Q: What does DFT (PBEsol) give for Sn3Ba8GeP8 (P1)?
A: The cell volume V is 605.2 Å³ and the number of formula units Z is 1.

Task: estimate the r2SCAN meta-GGA result for Cr3Zn2O8 (C2/m).
Answer: cell volume V (26 atoms) 273.5 Å³

Task: estimate the r2SCAN+rVV10 result for AgIn4SbSe8 (R3m).
Answer: cell volume V (hexagonal axes) 1125 Å³, number of atoms in the cell 42 and volume per atom 26.78 Å³

Q: What does vdW-DF3-opt2 give for antifluorite Na2S (Fm-3m)?
A: The cell volume V (12 atoms) is 274.3 Å³.

Task: estimate the optB88-vdW result for InCuBa2O3S (P4/nmm).
Answer: cell volume V 287.4 Å³ and number of atoms in the cell 16

Task: estimate the r2SCAN meta-GGA result for Pb2SnCd3As3Sb3 (Cm).
Answer: cell volume V 781.0 Å³ and number of formula units Z 2

Task: estimate the HSE06 hybrid DFT result for GaSe (Fd-3m).
Answer: cell volume V (64 atoms) 3217 Å³

Q: What does SevenNet-0 (machine-learned potential) give for Sn3Cu8 (C2/m)?
A: The cell volume V (22 atoms) is 326.3 Å³.

Q: What does DFT (PBEsol) give for Li4C2PN3 (Amm2)?
A: The cell volume V (20 atoms) is 287.3 Å³ and the volume per atom is 14.37 Å³.

Q: What does PBE0 give for GaTb4SbS9 (Aea2)?
A: The cell volume V is 2652 Å³, the number of formula units Z is 8 and the volume per atom is 22.10 Å³.

Task: estimate the DFT (PBEsol) result for Hg3K6O (C2/m).
Answer: cell volume V (20 atoms) 726.2 Å³ and volume per atom 36.31 Å³

Task: estimate the r2SCAN+rVV10 result for Rb3Y3ZrTe8 (R-3m).
Answer: cell volume V (hexagonal axes, Z = 3) 1714 Å³ and volume per atom 38.08 Å³

Task: estimate the DFT (PBEsol) result for Bi2GaAlS4 (C2/m).
Answer: cell volume V 702.1 Å³, number of formula units Z 4 and volume per atom 21.94 Å³

Task: estimate the r2SCAN meta-GGA result for HfZrCo4Si2 (P-1).
Answer: cell volume V 216.0 Å³ and number of formula units Z 2

Q: What does HISS give for Ga2CuIr2MnTi2 (P-4m2)?
A: The cell volume V is 108.0 Å³ and the number of atoms in the cell is 8.

Task: estimate the DFT (PBEsol) result for SnPtLu (P-62m).
Answer: cell volume V 183.4 Å³ and number of atoms in the cell 9

Task: estimate the PET-OMat-S (machine-learned potential) result for La2Ni3Ge (R-3m).
Answer: cell volume V (hexagonal axes, 18 atoms) 316.8 Å³

Q: What does DFT-LDA give for Sr2H2O2ClBr (P3m1)?
A: The cell volume V is 142.5 Å³ and the number of atoms in the cell is 8.

Q: What does r2SCAN meta-GGA give for Mg6SnO8 (Fm-3m)?
A: The cell volume V (60 atoms) is 619.1 Å³ and the volume per atom is 10.32 Å³.

Q: What does DFT (PBE) give for ordered Zr0.5Ti0.5N (P4/mmm)?
A: The cell volume V (4 atoms) is 44.09 Å³.

Task: estimate the DFT (PBEsol) result for IrFe3Si4 (R3).
Answer: cell volume V (hexagonal axes) 274.0 Å³, number of atoms in the cell 24 and volume per atom 11.42 Å³

Task: estimate the r2SCAN+rVV10 result for Pd2CuF6 (P2_1/c).
Answer: cell volume V 230.2 Å³ and number of atoms in the cell 18

Q: What does PET-OMAD-S (machine-learned potential) give for RhLaSi2 (R-3m)?
A: The cell volume V (hexagonal axes) is 224.3 Å³ and the number of atoms in the cell is 12.

Q: What does r2SCAN meta-GGA give for Fe3MoB4 (Cc)?
A: The cell volume V (32 atoms) is 284.2 Å³.

Task: estimate the r2SCAN+U result for AuFeF6 (Fm-3m).
Answer: cell volume V (32 atoms) 515.2 Å³

Task: estimate the MACE-MPA-0 (machine-learned potential) result for Ti2CoAl3 (Cmmm).
Answer: cell volume V (Z = 2) 179.6 Å³ and volume per atom 14.97 Å³

Task: estimate the rev-vdW-DF2 result for LaRuSi2 (Cmcm).
Answer: cell volume V 309.1 Å³, number of formula units Z 4 and volume per atom 19.32 Å³

Q: What does DFT (PBEsol) give for GaAlLu2C2 (Pm)?
A: The cell volume V is 88.64 Å³ and the number of formula units Z is 1.

Task: estimate the optB88-vdW result for USrO4 (R-3m).
Answer: cell volume V (hexagonal axes) 250.4 Å³ and number of atoms in the cell 18

Q: What does DFT (PBEsol) give for Al5InN5Sb (P3m1)?
A: The cell volume V is 161.5 Å³ and the number of atoms in the cell is 12.

Q: What does r2SCAN+rVV10 give for WRbCsO4 (I-4)?
A: The cell volume V (Z = 2) is 419.7 Å³.

Task: estimate the HSE06 hybrid DFT result for chalcopyrite CuInS2 (I-42d).
Answer: cell volume V 343.9 Å³ and number of atoms in the cell 16